Simulation summary

| formula | symmetry | functional | remark | result |
|---|---|---|---|---|
| Sc3MgS | No. 221 | r2SCAN | - | volume of the conventional unit cell 115.5 Å³; number of atoms in the cell 5 |
| Sc2Ti2O5S2 | No. 139 | r2SCAN | - | volume of the conventional unit cell 301.2 Å³; number of formula units Z 2 |
| Ge5Si | No. 44 | HSE06 | - | volume of the conventional unit cell 268.7 Å³; number of formula units Z 2; volume per atom 22.39 Å³ |
| Si5C | No. 156 | r2SCAN | - | volume of the conventional unit cell (Z = 1) 100.6 Å³ |
| Sr2HfTiO6 | No. 225 | r2SCANh | - | volume of the conventional unit cell 512.4 Å³; number of formula units Z 4 |
| brucite-type H2FeO2 | - | vdW-DF | - | volume of the conventional unit cell 44.63 Å³; number of atoms in the cell 5 |
| CaMg4Nd | No. 216 | MACE-MPA-0 (machine-learned potential) | not the ground state | volume of the conventional unit cell (24 atoms) 670.8 Å³ |
| Mg3H5F | P2/m | r2SCAN | - | volume of the conventional unit cell 184.0 Å³; number of atoms in the cell 18 |